Calculated properties

1. CdGaAlSSe3 (P1, no. 1): PET-MAD-S 1.6+D3(BJ) (machine-learned potential) conventional cell volume (7 atoms) 172.9 Å³
2. Ni5Be4B (C2/m, no. 12): r²SCAN conventional cell volume 169.4 Å³, number of formula units Z 2
3. KLiTe (P4/nmm, no. 129): PET-OMAD-S (machine-learned potential) conventional cell volume 174.1 Å³, number of atoms in the cell 6
4. Sc7Ge2Te2 (Imm2, no. 44): r²SCAN conventional cell volume (Z = 2) 493.5 Å³
5. LuTiTaO6 (Pnc2, no. 30): HSE conventional cell volume (Z = 4) 414.7 Å³, volume per atom 11.52 Å³
6. InGa3Al2N6 (Cm, no. 8): GGA-PBEsol conventional cell volume 280.7 Å³, number of atoms in the cell 24
7. hafnium oxide (HfO2) (C2/m, no. 12): HSE conventional cell volume (Z = 6) 262.3 Å³
8. Co2AgNi5 (P2): GGA-PBEsol conventional cell volume (Z = 1) 89.39 Å³, volume per atom 11.17 Å³